GaIrNiTi in F4̄3m, #216, Mössbauer signal from 193Ir nuclei
functional: r2SCAN
Ir isomer shift δ (vs. Ir metal): 0.93 mm/s

Al₂IrSc in Cmcm, #63, Mössbauer signal from 193Ir nuclei
functional: r2SCAN
Ir isomer shift δ (vs. Ir metal): 1.38 mm/s

LaRhIrAs2 in P4/nmm, 193Ir Mössbauer spectrum
functional: r2SCAN
Ir isomer shift δ (vs. Ir metal): 0.17 mm/s

IrLaF₆ in P3̄1c, #163, Mössbauer signal from 193Ir nuclei
functional: r2SCAN
Ir isomer shift δ (vs. Ir metal): -3.16 mm/s

PdIrLa₂ in Amm2, #38, Mössbauer signal from 193Ir nuclei
functional: r2SCAN
Ir isomer shift δ (vs. Ir metal): 2.42 mm/s

CuIrCa₂N in P4/mmm, #123, Mössbauer signal from 193Ir nuclei
functional: r2SCAN
Ir isomer shift δ (vs. Ir metal): 1.48 mm/s

Ti6IrZn5 in Cmmm, 193Ir Mössbauer spectrum
functional: r2SCAN
Ir isomer shift δ (vs. Ir metal): 2.09 mm/s

IrZr in P2₁/m, #11, Mössbauer signal from 193Ir nuclei
functional: r2SCAN
Ir isomer shift δ (vs. Ir metal): 1.59 mm/s

Y4IrSi3 in Pmm2, 193Ir Mössbauer spectrum
functional: r2SCAN
Ir isomer shift δ (vs. Ir metal): 1.66 mm/s

AgGeIrO6 in C2/c, 193Ir Mössbauer spectrum
functional: r2SCAN
Ir isomer shift δ (vs. Ir metal): 0.83 mm/s

RhIrGe4 in C2/c, 193Ir Mössbauer spectrum
functional: r2SCAN
Ir isomer shift δ (vs. Ir metal): 0.37 mm/s